Computed values

Compound & Symmetry & Functional & Result \\
\hline
Sr$_{3}$Fe$_{2}$CmO$_{8}$ & Amm2, no. 38 & r2SCAN+U shifted to the HSE06 gap & long-wavelength refractive index 2.83; ε$_{∞}$ 7.99; optical anisotropy Δn in the long-wavelength limit 0.890; birefringence (λ = 589 nm) 1.383; lowest photon energy with direct absorption coefficient α$_{dir}$ ≥ 1 μm⁻¹ 1.18 eV \\
Pb$_{2}$Tl$_{2}$Ge$_{2}$O$_{7}$ & P-3m1, no. 164 & r2SCAN shifted to the HSE06 gap & long-wavelength refractive index 2.09; ε$_{∞}$ 4.37; refractive index at 589 nm 2.17; optical anisotropy Δn in the long-wavelength limit 0.012; birefringence (λ = 589 nm) 0.015; V$_{d}$ 19 \\
Ca2PtO4 & Pbam & r2SCAN shifted to the HSE06 gap & long-wavelength refractive index 2.14; ε$_{∞}$ 4.60; refractive index at 589 nm 2.21; optical anisotropy Δn in the long-wavelength limit 0.169; birefringence (λ = 589 nm) 0.190; V$_{d}$ 21 \\
Bi$_{2}$Te$_{2}$S & P2$_{1}$/m, no. 11 & r2SCAN+rVV10 shifted to the HSE06 gap & long-wavelength refractive index 4.74; ε$_{∞}$ 22.4; refractive index at 589 nm 4.00; optical anisotropy Δn in the long-wavelength limit 1.664; birefringence (λ = 589 nm) 2.065; lowest photon energy with direct absorption coefficient α$_{dir}$ ≥ 1 μm⁻¹ 0.96 eV \\